[HISS] rhombohedral OsBaF6 in R-3: unit cell volume (hexagonal axes, 24 atoms) = 354.5 Å³
[GFN1-xTB (tight binding)] trigonal AlB3N3As in P3m1: unit cell volume (8 atoms) = 70.21 Å³, volume per atom = 8.776 Å³
[DFT-r2SCAN] rhombohedral Ti4NH3 in R-3m: unit cell volume (hexagonal axes) = 221.5 Å³, number of formula units Z = 3
[DFT-r2SCAN] orthorhombic Sn4NiLa2 in Amm2: unit cell volume (14 atoms) = 369.2 Å³
[SevenNet-0+D3(BJ) (machine-learned potential)] triclinic C10H15N3O8 in P1: unit cell volume = 312.0 Å³, number of formula units Z = 1
[r²SCAN+U] monoclinic VInO3 in Cc: unit cell volume = 226.8 Å³, number of atoms in the cell = 20
[PET-OMAD-S (machine-learned potential)] cubic Sn2Ir in Fm-3m: unit cell volume = 254.5 Å³, number of formula units Z = 4, volume per atom = 21.21 Å³
[DFT-PBE] orthorhombic ScSbTe3 in Immm: unit cell volume (Z = 4) = 624.3 Å³
[DFT-PBE] rhombohedral PbAl2BaO6 in R32: unit cell volume (hexagonal axes, Z = 3) = 350.9 Å³
[B3LYP] CdCl2-type NiI2 (remark: it relaxed far from the starting structure): unit cell volume (hexagonal axes) = 418.9 Å³, number of atoms in the cell = 9, volume per atom = 46.55 Å³
[DFT-PBE] rock-salt AlAs in Fm-3m: unit cell volume (8 atoms) = 149.3 Å³
[EAM (force field)] monoclinic Ni5PtCoFe3 in Pm: unit cell volume = 112.9 Å³, number of formula units Z = 1
[DFT-r2SCAN] orthorhombic Ag2Se3 in Fdd2: unit cell volume = 1035 Å³, number of formula units Z = 8
[AM05] NaCl-type LiI: unit cell volume = 213.6 Å³, number of formula units Z = 4, volume per atom = 26.70 Å³
[PET-OMAD-S (machine-learned potential)] cubic AuRh3Mg4 in Im-3m: unit cell volume = 241.4 Å³, number of formula units Z = 2
[DFT-r2SCAN] cubic CdLi2Sb in Fm-3m: unit cell volume = 310.6 Å³, number of formula units Z = 4, volume per atom = 19.42 Å³